| compound | space group | system | theory | frequency below which heat is carried in 100 nm grains (50%) [cm-1] | frequency below which heat is carried in 100 nm grains (90%) [cm-1] |
|---|---|---|---|---|---|
| ordered Rb₀.₅K₀.₅ZnSb | P3̄m1 | at 300 K | r2SCAN+rVV10 | 58 | 125 |
| TlAgThSe₃ | Cmcm | at 300 K | r2SCAN+rVV10 | 57 | 143 |
| Sr₃B₂Se₆ | C2/c | at 600 K | r2SCAN+rVV10 | 40 | 86 |
| MnSi(BO₃)₂ | R3̄ | at 600 K | r2SCAN+U | 147 | 538 |
| NiAlCrO₄ | P4₁22 | at 600 K | r2SCAN+U | 116 | 265 |
| MgZnS2 | Pna21 | at 300 K | DFT-r2SCAN | 71 | 155 |
| HfTeO₅ | C2/c | at 300 K | DFT-r2SCAN | 107 | 231 |
| calcium hafnate | R3̄ | at 300 K | DFT-r2SCAN | 78 | 225 |
| LaCr₄Se₈ | R3̄m | at 300 K | DFT-r2SCAN | 46 | 107 |
| CsZnBP₂O₈ | P1̄ | at 300 K | DFT-r2SCAN | 52 | 589 |
| ZnPd₂PtO₆ | Cmmm | at 300 K | DFT-r2SCAN | 120 | 373 |
| ZnFeGaO₄ | Imma | at 300 K | r2SCAN+U | 93 | 249 |